DFT results

[r2SCAN] Fe5PtPd3Ni in P4mm (remark: another spin order may be lower): magnetic moment = 17.26 μB/formula unit
[r2SCAN] FeMn3Co2Pt4 in Amm2 (remark: not the ground state): magnetic moment = 19.71 μB/formula unit
[r2SCAN] CoPt2 in Immm: magnetic moment = 2.76 μB/formula unit
[r2SCAN+rVV10] ClH3Rb4 in Im-3m, No. 229: magnetic moment = 0.00 μB/formula unit
[PBE] CsTaN2 in Pnma: magnetic moment = 0.00 μB/formula unit
[HSE06] Cu2CrSnS4 in P-42m (remark: another spin order may be lower): magnetic moment = 4.0 μB/formula unit
[r2SCAN] BN3O3Si3 in P6_3/m, No. 176: magnetic moment = 0.00 μB/formula unit
[rev-vdW-DF2] C2Co2LuY in Fmmm, No. 69 (remark: another spin order may be lower): magnetic moment = 0.71 μB/formula unit
[r2SCAN] HfMgO3 in P6_3/mmc, No. 194: magnetic moment = 0.00 μB/formula unit
[r2SCAN] Br3GeRb5Zn in P2_1/m, No. 11: magnetic moment = 0.00 μB/formula unit
[r2SCAN+rVV10] Zn4SiTe6 in P21: magnetic moment = 0.00 μB/formula unit
[r2SCAN] InGaW6Te6 in P-6: magnetic moment = 0.00 μB/formula unit